At the optB88-vdW level, tetragonal Al4CN2O (space group I-42m, tetragonal) shows a cell volume (Z = 2) of 179.1 Å³ and a volume per atom of 11.20 Å³.
According to PBE+D3, hexagonal La3CuGeSe7 (space group P63, hexagonal) has a cell volume of 599.3 Å³ and a number of atoms in the cell of 24.
At the RPBE level, tetragonal PdPb2 (space group I4/mcm, tetragonal) shows a cell volume of 303.2 Å³ and a number of atoms in the cell of 12.
According to LDA, kesterite Cu2CdGeSe4 has a cell volume (Z = 2) of 351.9 Å³ and a volume per atom of 22.00 Å³.
According to r²SCAN+rVV10, hexagonal DyPt2In (space group P63/mmc, hexagonal) has a cell volume (Z = 2) of 158.3 Å³.
At the MACE-MPA-0 (machine-learned potential) level, trigonal Mg2ZnO3 (space group P-3m1, trigonal) shows a cell volume (Z = 1) of 58.97 Å³.
At the PBE level, tetragonal Na4BaN2 (space group I41/amd, tetragonal) shows a cell volume (Z = 4) of 627.0 Å³.
According to r2SCAN, LiYSiSe4 (space group P21) has a cell volume of 350.1 Å³ and a number of formula units Z of 2.